| Crystal | Functional | Remark | Result |
|---|---|---|---|
| MoS2 monolayer/Mg(0001) | r²SCAN+rVV10 with HSE06 band edges | this method failed a lab check: a barrier's change between two contacts, against spectra | electron barrier 0.401 eV; hole barrier 1.676 eV |
| Ag/Ga2AsSb(110) interface | r²SCAN with HSE06 band edges | this method failed a lab check: a barrier's change between two contacts on one III–V crystal; this method failed a lab check: a barrier's change between two nitrides or other such compounds on Si or Ge | electron barrier 0.22 eV; hole barrier 0.19 eV |
| ErAs/H-terminated diamond(111) interface | r²SCAN with HSE06 band edges | this method failed its lab check; 4f levels left out | electron barrier 1.94 eV; hole barrier 3.36 eV |
| Zr(0001)/BaF2(110) stack | r²SCAN+rVV10 with HSE06 band edges | - | electron barrier 2.24 eV |
| P21 Te2O5(001) with a Cmcm YGe(010) overlayer | r²SCAN+rVV10 with HSE06 band edges | this method failed a lab check: a barrier's change between two metals on one substrate | electron barrier 0.39 eV; hole barrier 2.94 eV |
| WB/F-terminated diamond(001) interface | r²SCAN with HSE06 band edges | this method failed its lab check | electron barrier 1.55 eV; hole barrier 3.75 eV |
| Pm-3m LaAlO3(100) with an I4/mmm VNi3(001) overlayer, coincidence cell 2 | r²SCAN+rVV10 with HSE06 band edges | this method failed a lab check: a barrier's change between two metals on one substrate | electron barrier 0.870 eV; hole barrier 4.00 eV |
| Pm-3m HoHg(111) on P63mc BeO(10-10) | r²SCAN+rVV10 with HSE06 band edges | this method failed a lab check: a barrier's change between two metals on one substrate; 4f levels left out | electron barrier 4.18 eV; hole barrier 5.41 eV |
| P-4m2 CdZnTe2(001) [zincblende (100)] with a Pm-3m ZrIr3(100) overlayer | r²SCAN+rVV10 with HSE06 band edges | this method failed a lab check: a barrier's change between two metals on one substrate | electron barrier 1.05 eV; hole barrier 0.479 eV |
| R-3m AgScO2(01-12) with a P6/mmm LaGa2(10-11) overlayer, coincidence cell 2 | r²SCAN+rVV10 with HSE06 band edges | this method failed a lab check: a barrier's change between two metals on one substrate | electron barrier 0.969 eV; hole barrier 2.55 eV |
| Cc Cu2GeS3(010) with a Fd-3m YIr2(110) overlayer | r²SCAN+rVV10 with HSE06 band edges | this method failed a lab check: a barrier's change between two metals on one substrate | electron barrier 0.542 eV; hole barrier 0.688 eV |
| P-6m2 TaN(10-10) on F-43m LiZnN(110) | r²SCAN+rVV10 with HSE06 band edges | this method failed a lab check: a barrier's change between two metals on one substrate | electron barrier 0.287 eV; hole barrier 1.61 eV |